Simulation summary

Y₄ZnAl₃ in #123 / r2SCAN meta-GGA / hull distance 22 meV/atom / E_coh per atom 4.03 eV per atom / total DOS at the Fermi energy 0.42 per eV per atom / γ_bare 8.00 mJ/(mol K²) / ρ_calc 4.49 g/cm³
Yb₄AmO(BO₃)₃ in #8 / r2SCAN meta-GGA / hull distance 6 meV/atom / E_coh per atom 6.29 eV per atom / total DOS at the Fermi energy 0.90 per eV per atom / γ_bare 38.2 mJ/(mol K²) / ρ_calc 8.03 g/cm³ / ΔE_f with SOC -3.096 eV per atom
CoTi₂Se₄ in #12 / r2SCAN meta-GGA / hull distance 25 meV/atom / E_coh per atom 4.55 eV per atom / total DOS at the Fermi energy 0.46 per eV per atom / γ_bare 7.56 mJ/(mol K²) / ρ_calc 5.88 g/cm³
LaRh₆In₅ in #65 / r2SCAN meta-GGA / hull distance 40 meV/atom / E_coh per atom 4.60 eV per atom / total DOS at the Fermi energy 0.33 per eV per atom / γ_bare 9.2 mJ/(mol K²) / ρ_calc 10.54 g/cm³
Ti5Co4Ir in P4/mmm / r2SCAN meta-GGA / hull distance 14 meV/atom / E_coh per atom 5.47 eV per atom / total DOS at the Fermi energy 0.53 per eV per atom / γ_bare 12.6 mJ/(mol K²) / ρ_calc 8.11 g/cm³ / ΔE_f with SOC -0.523 eV per atom
Ba₂AgGaN in #11 / r²SCAN+rVV10 / hull distance 71 meV/atom / E_coh per atom 3.59 eV per atom / total DOS at the Fermi energy 0.42 per eV per atom / γ_bare 4.90 mJ/(mol K²) / ρ_calc 5.71 g/cm³
LiAmO₂ in #62 / r2SCAN meta-GGA / hull distance 43 meV/atom / E_coh per atom 5.10 eV per atom / total DOS at the Fermi energy 0.27 per eV per atom / γ_bare 2.52 mJ/(mol K²) / ρ_calc 8.64 g/cm³ / ΔE_f with SOC -2.755 eV per atom
Zr₄CuSb₇ in #100 / r2SCAN meta-GGA / hull distance 0.0 meV/atom / E_coh per atom 4.33 eV per atom / total DOS at the Fermi energy 0.42 per eV per atom / γ_bare 12.0 mJ/(mol K²) / ρ_calc 7.70 g/cm³ / ΔE_f with SOC -0.619 eV per atom
LaCu₂Zn₉ in #141 / r2SCAN meta-GGA / hull distance 0.0 meV/atom / E_coh per atom 2.37 eV per atom / total DOS at the Fermi energy 0.23 per eV per atom / γ_bare 6.6 mJ/(mol K²) / ρ_calc 7.75 g/cm³
Sc₂Pd₂Ag in #127 / r2SCAN meta-GGA / hull distance 29 meV/atom / E_coh per atom 4.53 eV per atom / total DOS at the Fermi energy 0.71 per eV per atom / γ_bare 8.45 mJ/(mol K²) / ρ_calc 7.41 g/cm³
Pt5Zn2Si in Pbam / r2SCAN meta-GGA / hull distance 15 meV/atom / E_coh per atom 5.11 eV per atom / total DOS at the Fermi energy 0.19 per eV per atom / γ_bare 3.60 mJ/(mol K²) / ρ_calc 16.4 g/cm³ / ΔE_f with SOC -0.571 eV per atom
ordered Hf₀.₅Zr₀.₅Ag₃ in #25 / r2SCAN meta-GGA / hull distance 60 meV/atom / E_coh per atom 3.66 eV per atom / total DOS at the Fermi energy 0.59 per eV per atom / γ_bare 5.60 mJ/(mol K²) / ρ_calc 10.52 g/cm³ / ΔE_f with SOC -0.001 eV per atom